First-principles data

Within r2SCAN meta-GGA, Sr₇Hf(BO₃)₆ (R3̄) is found to have a density of states effective mass for electrons of 0.69 m_e, a conduction band effective density of states N_c at 300 K of 1.4e+19 cm^-3, an energy separation to the next conduction band of 0.33 eV, an effective mass (holes) of 8.2 m_e, an effective hole mass for density of states calculations of 15 m_e and a hole effective density of states (Nv) at 300 K of 1.5e+21 cm^-3.
Within r2SCAN+rVV10, Ag₂MgCl₆ (P2₁/c) is found to have a density of states effective mass for electrons of 6.2 m_e, a conduction band effective density of states N_c at 300 K of 3.8e+20 cm^-3, an energy offset of the next same-spin conduction band of 0.00 eV, an effective mass (holes) of 4.3 m_e, an effective hole mass for density of states calculations of 7.4 m_e and a hole effective density of states (Nv) at 300 K of 5e+20 cm^-3.
Within r2SCAN+U, Na₃Co₃MnO₈ (R3̄m) is found to have a density of states effective mass for electrons of 1.7 m_e, a conduction band effective density of states N_c at 300 K of 5.6e+19 cm^-3, an energy offset of the next same-spin conduction band of 0.22 eV, an effective mass (holes) of 5.9 m_e, an effective hole mass for density of states calculations of 13 m_e and a hole effective density of states (Nv) at 300 K of 1.2e+21 cm^-3.
Within r2SCAN+U, RbNa₂CrO₄ (I4̄2m) is found to have a density of states effective mass for electrons of 4.1 m_e, a conduction band effective density of states N_c at 300 K of 2.1e+20 cm^-3, an energy offset of the next same-spin conduction band of 0.83 eV, an effective mass (holes) of 8.1 m_e, an effective hole mass for density of states calculations of 8.6 m_e and a hole effective density of states (Nv) at 300 K of 6.4e+20 cm^-3.